Calculated properties

| Formula | Space group | Case | Method | Remark | Result |
|---|---|---|---|---|---|
| BaHgO2 | R-3m | 300 K | DFT (r2SCAN) | - | grain-interior phonon thermal conductivity parallel to a at 100 nm grain size 3.4 W/(m K); phonon thermal conductivity in the b direction inside one 100 nm grain 3.4 W/(m K); c-axis lattice thermal conductivity of a single 100 nm grain 5.9 W/(m K) |
| tin monoxide | Pmn21 | (001) plane strained biaxially by +2%, remaining dimensions unchanged | r²SCAN+rVV10 | without LO-TO splitting | maximum zone-center phonon frequency (no LO-TO splitting) 530 cm⁻¹ |